Simulation summary

| crystal | symmetry | theory | result |
|---|---|---|---|
| Zn6Pd3Ti2Zr | Imm2 | N12 | volume of the unit cell (24 atoms) 359.4 Å³; volume per atom 14.97 Å³ |
| GeSi4C5 | Cm | PET-MAD-S 1.6 (machine-learned potential) | volume of the unit cell 213.1 Å³; number of formula units Z 2 |
| NiSc2 | I4/mcm | DFT (PBE) | volume of the unit cell (Z = 4) 230.4 Å³ |
| Lu2Cu2STe3 | C2 | DFT (PBEsol) | volume of the unit cell 379.1 Å³; number of formula units Z 2; volume per atom 23.69 Å³ |